Computed values

MnP-type ZrTe by LDA => volume of the conventional unit cell 188.0 Å³, number of atoms in the cell 8, volume per atom 23.50 Å³
RbTaNb2O8 (#63) by r2SCAN+rVV10 => conventional cell volume 740.6 Å³, number of formula units Z 4, volume per atom 15.43 Å³
ZrPtSe4 (#164) by GFN1-xTB (tight binding) (remark: doubtful: it relaxed to a cell whose proportions differ from the given one's by over 8%) => unit cell volume (6 atoms) 126.7 Å³
rutile-type SiO2 by PET-MAD-S 1.6 (machine-learned potential) => unit-cell volume 46.75 Å³, number of formula units Z 2
MgSc2O4 (#91) by r2SCAN+U => conventional cell volume (Z = 4) 332.9 Å³
RbPaS3 (#221) by r2SCAN => volume of the conventional unit cell (5 atoms) 145.3 Å³
PtIrNi (#156) by PBEsol => cell volume V (Z = 2) 80.36 Å³
RuIrCu (P4/nmm) by LDA => volume of the conventional unit cell (6 atoms) 76.18 Å³
BaAu2Si (#194) by HSE06 => cell volume 199.6 Å³, number of formula units Z 2
SnGe (#166) by PET-OMat-S (machine-learned potential) => unit cell volume (hexagonal axes, 12 atoms) 364.8 Å³, volume per atom 30.40 Å³
BaIr2Ni (#160) by OFR2 => unit cell volume (hexagonal axes, Z = 3) 265.7 Å³, volume per atom 22.14 Å³
CaCl3F12 (#161) by r2SCAN => unit cell volume (hexagonal axes) 1647 Å³, number of formula units Z 6